{"formula": "C12H12Cl4CuN2", "sg": "P-1", "xc": "r²SCAN", "remark": "other calculations of this phase find no net moment", "total spin moment [μB per formula unit]": 1.00}
{"formula": "CoCuRh4O8", "sg": "F-43m", "xc": "GGA-PBEsol", "remark": "another spin order may be lower", "total spin moment [μB per formula unit]": 3.47}
{"formula": "Co3Pt2Cu3 intermetallic", "sg": "P-4m2", "xc": "GGA-PBE", "remark": "another spin order may be lower", "total spin moment [μB per formula unit]": 6.02}
{"formula": "PdNi5 intermetallic", "sg": "C2/m", "xc": "vdW-DF2", "remark": "another spin order may be lower", "total magnetic moment [μB per formula unit]": 3.33}
{"formula": "Cu2Sb-type diiron arsenide", "xc": "r2SCAN+rVV10", "remark": "other calculations of this phase find no net moment", "net moment per formula unit [μB]": 5.13}
{"formula": "Co3Fe2Ni5", "sg": "P4/mmm", "xc": "GGA-PBEsol", "remark": "another spin order may be lower", "total magnetic moment per formula unit [μB]": 14.21}
{"formula": "Cu2Ni3S4", "sg": "P-1", "xc": "r2SCAN+rVV10", "magnetic moment per formula unit [μB]": 0.00}
{"formula": "thallium magnesium telluride Tl2Mg3Te4", "sg": "Pnma", "xc": "r2SCAN+rVV10", "net moment [μB/formula unit]": 0.00}